DFT results

Formula  Symmetry  Theory  Reflectivity for light of wavelength 450 nm [%]  Reflectivity for light of wavelength 550 nm [%]  Reflectivity for light of wavelength 633 nm [%]  Reflectivity for light of wavelength 650 nm [%]
Al₇Cu₂La₂Ca  No. 166  r²SCAN  62  63  64  64
Zr₂ScC₂  No. 71  r²SCAN  36  38  39  39
ZrSb₂  No. 140  r²SCAN  52  57  51  52
Cu3InTe4  P-4m2  r2SCAN+rVV10  20  23  20  20
Pt₃PdCo₂  No. 123  r²SCAN  65  69  70  71
Zn₅Pd₂Ba₅  No. 12  r²SCAN  46  56  64  64
Zn₂Cu₂Y  No. 139  r²SCAN  44  74  80  81
ordered Zr₃In₀.₅Ga₀.₅  No. 200  r²SCAN  61  59  62  62
InTa₄GeC₂  No. 187  r²SCAN  46  47  48  49
Ru₆TiSc₅  No. 71  r²SCAN  47  45  41  39
ZnSc₆P₂  No. 189  r²SCAN  33  43  53  54
Al₃Mg₃Sc₂  No. 6  r²SCAN  55  57  59  60
AgY₂C  No. 166  r²SCAN  49  46  45  45
Y3Pd2Au  Cmmm  r²SCAN  31  46  55  55
GaPd₄Sc₂Y  No. 166  r²SCAN  39  45  56  58
Ga₂Ti₄CN  No. 164  r²SCAN  47  56  52  52
CuIrCoTa  No. 216  r²SCAN  46  52  52  52
SrIr4B4  P42/n  r²SCAN  44  46  46  46
InAg₁₂Mg₃  No. 123  r²SCAN  58  74  91  92
Au₂CuMg₃  No. 65  r²SCAN  85  86  85  84
Ni₂Co₃Fe₃  No. 71  r²SCAN  55  54  56  57
ordered TiPdCuIn₀.₅Ga₀.₅  No. 115  r²SCAN  43  39  44  45
CaRu2As2  I4/mmm  r²SCAN  45  46  47  47
Y₈Si₅As  No. 82  r²SCAN  38  44  46  47